{"formula": "trigonal CoY2Se2F4", "sg": "P-3m1, no. 164", "xc": "r2SCAN+rVV10", "unit cell volume [Å³]": 135.0, "number of atoms in the cell": 9}
{"formula": "trigonal Se", "sg": "P3121, no. 152", "xc": "PBE+D3(BJ)", "unit cell volume [Å³]": 73.43, "number of atoms in the cell": 3}
{"formula": "cubic RbK2AsF6", "sg": "Fm-3m, no. 225", "xc": "PET-MAD-S 1.6 (machine-learned potential)", "unit cell volume (Z = 4) [Å³]": 794.6, "volume per atom [Å³]": 19.87}
{"formula": "orthorhombic La2CN3Cl", "sg": "Cmmm, no. 65", "xc": "r2SCAN+rVV10", "unit cell volume [Å³]": 504.0, "number of formula units Z": 4}
{"formula": "monoclinic Ag3Au4Zr2", "sg": "C2/m, no. 12", "xc": "HSE06 hybrid DFT", "unit cell volume (Z = 2) [Å³]": 328.4}
{"formula": "monoclinic RuZn2GdN16H32Cl8", "sg": "P2/m, no. 10", "xc": "r2SCAN+rVV10", "unit cell volume (60 atoms) [Å³]": 578.4}
{"formula": "orthorhombic Sc2SiO5", "sg": "Cmc21, no. 36", "xc": "HSE06 hybrid DFT", "unit cell volume (Z = 4) [Å³]": 367.4}
{"formula": "H5NBr2", "sg": "Imm2", "xc": "r2SCAN+D3(BJ)", "unit cell volume (Z = 2) [Å³]": 252.2, "volume per atom [Å³]": 15.76}
{"formula": "FeSi-type RuSi", "sg": "P213, no. 198", "xc": "MACE-MPA-0 (machine-learned potential)", "unit cell volume [Å³]": 105.3, "number of formula units Z": 4, "volume per atom [Å³]": 13.16}
{"formula": "TiNiSi4", "sg": "R-3m", "xc": "MS0", "unit cell volume (hexagonal axes, 18 atoms) [Å³]": 263.0, "volume per atom [Å³]": 14.61}
{"formula": "triclinic Cd7Mg8AgTe16", "sg": "P1, no. 1", "xc": "r2SCAN meta-GGA", "unit cell volume [Å³]": 1098, "number of atoms in the cell": 32}
{"formula": "trigonal Ru9MoNb2", "sg": "P-3m1, no. 164", "xc": "DFT (PBEsol)", "unit cell volume [Å³]": 169.5, "number of atoms in the cell": 12}